First-principles data

According to PBE+D3(BJ), a sheet of trigonal ZrSeTe (P3m1) (layer count 2) has a cleavage energy of 0.51 J/m2.
At the GGA-PBE level, rhombohedral Zn5Sn (R32) (at a pressure of 15 GPa) shows a lattice constant a of 4.520 Å, a lattice constant c of 15.56 Å, a density of 8.060 g/cm³, a mean distance to the nearest neighbour of 2.574 Å, a shortest distance from Sn to its first shell of neighbours of 2.656 Å and a longest distance from Sn to its first shell of neighbours of 2.656 Å.
At the r²SCAN level, monoclinic Mg2ZnMn3O8 (C2/m) shows a theoretical least direct gap of 0.85 eV.
According to r²SCAN, rhombohedral MgAl2ZrN4 (R3m) has a net moment of 0.00 μB/atom.
According to GGA-PBE, orthorhombic MgSc2O4 (Imma) has a density of 3.51 g/cm³, an energy above competing phases of 54 meV/atom and a cohesive energy of 6.42 eV/atom.
At the r²SCAN+SOC level, NbMo2Pt (P42/mmc) shows a density of states within about 0.2 eV of the Fermi level of 1.148 states/eV per atom.
At the DD-r²SCANH with spin-orbit coupling level, triclinic Lu2HfO5 (P-1) shows an excess of the least direct gap over the band gap by DD-r2SCANH of 0.09 eV.
According to r²SCAN, LaPtAl (P21/m) has a density of 9.12 g/cm³, an energy above competing phases of 14 meV/atom, a cohesive energy of 5.51 eV/atom and a states at Fermi level of 0.45 per eV per atom.
According to r²SCAN+U, BiCrO3 (Fd-3m) has a density of 8.27 g/cm³, an energy above competing phases of 187 meV/atom and a states at Fermi level of 0.41 per eV per atom. Experimentally, BiCrO3 (perovskite, C2/c) has a density of 8.715 g/cm³ (from unit-cell volume).
According to r²SCAN, Li2BeSi (R-3m) has a density of 1.50 g/cm³, an energy above competing phases of 47 meV/atom, a cohesive energy of 3.08 eV/atom and a states at Fermi level of 0.10 per eV per atom.
According to HSE06, orthorhombic PbInBr3 (Cmcm) has a theoretical band gap of 2.79 eV.
At the r²SCAN level, orthorhombic CsSnBr2F (Cmcm) shows a density of 4.09 g/cm³, an energy above competing phases of 109 meV/atom and a cohesive energy of 3.21 eV/atom.